{"formula": "fluorite-type mercury difluoride", "xc": "r²SCAN+rVV10", "volume of the conventional unit cell [Å³]": 168.2, "number of atoms in the cell": 12}
{"formula": "hexagonal P3 W2", "sg": "#187", "xc": "PET-MAD-S 1.6 (machine-learned potential)", "volume of the conventional unit cell (5 atoms) [Å³]": 77.85, "volume per atom [Å³]": 15.57}
{"formula": "CaPt2Be2", "sg": "I4/mmm", "xc": "r2SCAN", "volume of the conventional unit cell [Å³]": 156.5, "number of atoms in the cell": 10}
{"formula": "tetragonal Cu1 F2 Li1", "sg": "#123", "xc": "optB88-vdW", "remark": "doubtful: it relaxed to a cell whose proportions differ from the given one's by over 8%", "volume of the conventional unit cell [Å³]": 43.79, "number of atoms in the cell": 4}
{"formula": "orthorhombic Li₂GeO₃ (lithium metagermanate)", "sg": "#36", "xc": "PBE0", "volume of the conventional unit cell (Z = 4) [Å³]": 254.9}
{"formula": "rhombohedral NaGeH₃ (sodium germyl)", "sg": "#160", "xc": "r2SCAN", "volume of the conventional unit cell (hexagonal axes) [Å³]": 254.5, "number of formula units Z": 3}
{"formula": "rhombohedral ordered In₀.₅Ga₀.₅S₀.₇₅Se₀.₂₅", "sg": "#160", "xc": "rVV10", "volume of the conventional unit cell (hexagonal axes, 24 atoms) [Å³]": 617.8}
{"formula": "monoclinic Mo1 Se4 Ta1", "sg": "#6", "xc": "r²SCAN+rVV10", "volume of the conventional unit cell [Å³]": 127.5, "number of formula units Z": 1, "volume per atom [Å³]": 21.25}
{"formula": "monoclinic Al3 Fe10 Pt17", "sg": "#5", "xc": "r2SCAN", "volume of the conventional unit cell (Z = 2) [Å³]": 855.0}
{"formula": "triclinic Rb1 Se6 Sn2 Tl1", "sg": "#1", "xc": "r2SCAN", "volume of the conventional unit cell (Z = 1) [Å³]": 330.6}
{"formula": "orthorhombic Be1 Hg1 Te3 Zn1", "sg": "#44", "xc": "PET-OMAD-S (machine-learned potential)", "volume of the conventional unit cell (Z = 2) [Å³]": 335.1}
{"formula": "tetragonal Ni1 Pd2 Ti1", "sg": "#123", "xc": "r2SCAN", "volume of the conventional unit cell [Å³]": 54.73, "number of atoms in the cell": 4, "volume per atom [Å³]": 13.68}
{"formula": "α-quartz germanium(IV) oxide", "xc": "rigid-ion Morse (force field)", "volume of the conventional unit cell (Z = 3) [Å³]": 149.6}
{"formula": "hexagonal Pt1 Sb2 Zr6", "sg": "#189", "xc": "OFR2", "volume of the conventional unit cell (Z = 1) [Å³]": 194.3, "volume per atom [Å³]": 21.59}
{"formula": "cubic Ba2 Ni1 O6 Re1", "sg": "#225", "xc": "PBE+U", "volume of the conventional unit cell [Å³]": 537.6, "number of atoms in the cell": 40}
{"formula": "orthorhombic Mo1 O9 W2", "sg": "#65", "xc": "r2SCAN", "volume of the conventional unit cell [Å³]": 360.5, "number of atoms in the cell": 24}
{"formula": "monoclinic C₁₈H₁₄F₄I₂N₄", "sg": "#12", "xc": "r²SCAN+rVV10", "volume of the conventional unit cell (84 atoms) [Å³]": 894.6}
{"formula": "hexagonal MoS₂ (moly disulfide)", "sg": "#194", "xc": "HSE06+D3", "volume of the conventional unit cell [Å³]": 99.78, "number of atoms in the cell": 6}
{"formula": "orthorhombic Ag1 Ga5 Mg6", "sg": "#65", "xc": "r2SCAN", "volume of the conventional unit cell [Å³]": 439.4, "number of atoms in the cell": 24, "volume per atom [Å³]": 18.31}
{"formula": "RbNaPH", "sg": "P3m1", "xc": "r²SCAN+rVV10", "volume of the conventional unit cell [Å³]": 97.40, "number of atoms in the cell": 4}
{"formula": "tetragonal Co6 Sc4 Ta1 Zr1", "sg": "#139", "xc": "HSE06", "volume of the conventional unit cell [Å³]": 389.1, "number of atoms in the cell": 24}
{"formula": "monoclinic Fe1 Ga1 Mn2 N1", "sg": "#12", "xc": "r2SCAN", "volume of the conventional unit cell (Z = 2) [Å³]": 119.6, "volume per atom [Å³]": 11.96}
{"formula": "tetragonal Ga1 Ni2 W1", "sg": "#123", "xc": "MS0", "volume of the conventional unit cell [Å³]": 49.03, "number of formula units Z": 1}
{"formula": "rhombohedral In1 La1 Ni2", "sg": "#166", "xc": "r2SCAN", "volume of the conventional unit cell (hexagonal axes) [Å³]": 241.6, "number of atoms in the cell": 12}
{"formula": "orthorhombic Cu1 In1 O1", "sg": "#28", "xc": "PBE", "volume of the conventional unit cell [Å³]": 217.5, "number of atoms in the cell": 12}
{"formula": "MgCuPdZn", "sg": "F-43m", "xc": "MACE-MPA-0 (machine-learned potential)", "volume of the conventional unit cell [Å³]": 236.5, "number of formula units Z": 4}
{"formula": "orthorhombic Co1 Cu1 Ge4 Mn2 Y2", "sg": "#21", "xc": "HISS", "volume of the conventional unit cell [Å³]": 357.5, "number of formula units Z": 2}
{"formula": "rhombohedral Ga2 O6 Pt1 Sn1", "sg": "#146", "xc": "PBEsol", "volume of the conventional unit cell (hexagonal axes, Z = 3) [Å³]": 339.2}
{"formula": "rhombohedral F30 O6 Te7", "sg": "#148", "xc": "r²SCAN+rVV10", "volume of the conventional unit cell (hexagonal axes) [Å³]": 1698, "number of atoms in the cell": 129, "volume per atom [Å³]": 13.16}
{"formula": "AgCu2AsS4", "sg": "I-42m", "xc": "r2SCAN", "volume of the conventional unit cell (16 atoms) [Å³]": 311.0}
{"formula": "tetragonal Ca1 Ge1 Ir2 Ti1", "sg": "#119", "xc": "PET-OMat-S (machine-learned potential)", "volume of the conventional unit cell [Å³]": 188.6, "number of atoms in the cell": 10, "volume per atom [Å³]": 18.86}
{"formula": "cubic Cu1 Ga1 Pd1 Ti1", "sg": "#216", "xc": "PBEsol", "volume of the conventional unit cell (Z = 4) [Å³]": 223.1}